First-principles data

crystal; symmetry; case; functional; formation enthalpy [eV]
trigonal In4P3As; P3m1; neutral P antisite on the As site, 32-atom supercell, elemental reference states; r2SCAN+D3(BJ); 0.0